Formula, Space group, Functional, Result
Ca2Pt3Al5, "Cmc2_1, no. 36", DFT-r2SCAN, "plasma energy 3.47 eV; Fermi velocity vF (rms) 4.46 ×10⁵ m/s; λ × ρ0 19.5 ×10⁻¹⁶ Ω m²; ωp,min 2.27 eV; maximum Drude plasma frequency 4.71 eV; electrical resistivity times electron mean free path (ρ·λ) for transport along the best axis 11.4 ×10⁻¹⁶ Ω m²"
Na3PoS2, Ibam, r²SCAN+rVV10, "plasma energy 1.61 eV; Fermi velocity vF (rms) 2.19 ×10⁵ m/s; λ × ρ0 68.4 ×10⁻¹⁶ Ω m²; ωp,min 0.42 eV; maximum Drude plasma frequency 2.70 eV; electrical resistivity times electron mean free path (ρ·λ) for transport along the best axis 29.5 ×10⁻¹⁶ Ω m²"
NiAuIn2, "Imm2, no. 44", DFT-r2SCAN, "plasma energy 6.47 eV; Fermi velocity vF (rms) 8.47 ×10⁵ m/s; λ × ρ0 10.6 ×10⁻¹⁶ Ω m²; ωp,min 5.73 eV; maximum Drude plasma frequency 7.30 eV; electrical resistivity times electron mean free path (ρ·λ) for transport along the best axis 8.94 ×10⁻¹⁶ Ω m²"
Rb3Y2PaS6, "C2/m, no. 12", r²SCAN+rVV10, "plasma energy 1.12 eV; Fermi velocity vF (rms) 1.52 ×10⁵ m/s; λ × ρ0 67.4 ×10⁻¹⁶ Ω m²; ωp,min 0.60 eV; maximum Drude plasma frequency 1.36 eV; electrical resistivity times electron mean free path (ρ·λ) for transport along the best axis 47.9 ×10⁻¹⁶ Ω m²"
CrCoAlB2, Amm2, DFT-r2SCAN, "plasma energy 1.81 eV; Fermi velocity vF (rms) 2.29 ×10⁵ m/s; λ × ρ0 35.6 ×10⁻¹⁶ Ω m²; ωp,min 0.91 eV; maximum Drude plasma frequency 2.28 eV; electrical resistivity times electron mean free path (ρ·λ) for transport along the best axis 23.1 ×10⁻¹⁶ Ω m²"
VCr2Mn, "F-43m, no. 216", DFT-r2SCAN, plasma energy 2.49 eV; Fermi velocity vF (rms) 4.19 ×10⁵ m/s; λ × ρ0 35.8 ×10⁻¹⁶ Ω m²; transport spin polarization Pt 70 %
NiCuBi, P4/nmm, DFT-r2SCAN, "plasma energy 5.06 eV; Fermi velocity vF (rms) 5.32 ×10⁵ m/s; λ × ρ0 10.8 ×10⁻¹⁶ Ω m²; ωp,min 5.00 eV; maximum Drude plasma frequency 5.20 eV; electrical resistivity times electron mean free path (ρ·λ) for transport along the best axis 10.5 ×10⁻¹⁶ Ω m²"
La2RhIrAs2O2, "P-4m2, no. 115", DFT-r2SCAN, "plasma energy 3.15 eV; Fermi velocity vF (rms) 4.31 ×10⁵ m/s; λ × ρ0 23.1 ×10⁻¹⁶ Ω m²; ωp,min 0.50 eV; maximum Drude plasma frequency 3.84 eV; electrical resistivity times electron mean free path (ρ·λ) for transport along the best axis 15.6 ×10⁻¹⁶ Ω m²"
AuSbSe, Pm, DFT-r2SCAN, "plasma energy 5.07 eV; Fermi velocity vF (rms) 8.65 ×10⁵ m/s; λ × ρ0 17.9 ×10⁻¹⁶ Ω m²; ωp,min 2.15 eV; maximum Drude plasma frequency 7.60 eV; electrical resistivity times electron mean free path (ρ·λ) for transport along the best axis 8.56 ×10⁻¹⁶ Ω m²"
Ti6TaZn5, "Immm, no. 71", DFT-r2SCAN, "plasma energy 1.78 eV; Fermi velocity vF (rms) 1.65 ×10⁵ m/s; λ × ρ0 27.4 ×10⁻¹⁶ Ω m²; ωp,min 1.70 eV; maximum Drude plasma frequency 1.83 eV; electrical resistivity times electron mean free path (ρ·λ) for transport along the best axis 25.3 ×10⁻¹⁶ Ω m²"
MgPd5, "C2/m, no. 12", DFT-r2SCAN, "plasma energy 4.60 eV; Fermi velocity vF (rms) 3.11 ×10⁵ m/s; λ × ρ0 9.21 ×10⁻¹⁶ Ω m²; ωp,min 4.07 eV; maximum Drude plasma frequency 5.06 eV; electrical resistivity times electron mean free path (ρ·λ) for transport along the best axis 7.46 ×10⁻¹⁶ Ω m²"
MgAu3, "Cmcm, no. 63", DFT-r2SCAN, "plasma energy 5.33 eV; Fermi velocity vF (rms) 8.53 ×10⁵ m/s; λ × ρ0 15.9 ×10⁻¹⁶ Ω m²; ωp,min 4.83 eV; maximum Drude plasma frequency 6.01 eV; electrical resistivity times electron mean free path (ρ·λ) for transport along the best axis 13.0 ×10⁻¹⁶ Ω m²"
Sr2Au3Ga, Fmmm, DFT-r2SCAN, "plasma energy 4.24 eV; Fermi velocity vF (rms) 5.29 ×10⁵ m/s; λ × ρ0 17.4 ×10⁻¹⁶ Ω m²; ωp,min 3.32 eV; maximum Drude plasma frequency 4.83 eV; electrical resistivity times electron mean free path (ρ·λ) for transport along the best axis 13.9 ×10⁻¹⁶ Ω m²"
thorium heptaphosphide, "P2_12_12_1, no. 19", DFT-r2SCAN, "plasma energy 2.97 eV; Fermi velocity vF (rms) 7.64 ×10⁵ m/s; λ × ρ0 44.5 ×10⁻¹⁶ Ω m²; ωp,min 0.92 eV; maximum Drude plasma frequency 4.76 eV; electrical resistivity times electron mean free path (ρ·λ) for transport along the best axis 18.9 ×10⁻¹⁶ Ω m²"
YSc2Ni4Ge4, Immm, DFT-r2SCAN, "plasma energy 2.59 eV; Fermi velocity vF (rms) 3.19 ×10⁵ m/s; λ × ρ0 25.9 ×10⁻¹⁶ Ω m²; ωp,min 1.93 eV; maximum Drude plasma frequency 3.23 eV; electrical resistivity times electron mean free path (ρ·λ) for transport along the best axis 18.6 ×10⁻¹⁶ Ω m²"
BiScS2, "C2/c, no. 15", r²SCAN+rVV10, "plasma energy 4.21 eV; Fermi velocity vF (rms) 11.6 ×10⁵ m/s; λ × ρ0 32.5 ×10⁻¹⁶ Ω m²; ωp,min 0.76 eV; maximum Drude plasma frequency 5.41 eV; electrical resistivity times electron mean free path (ρ·λ) for transport along the best axis 20.1 ×10⁻¹⁶ Ω m²"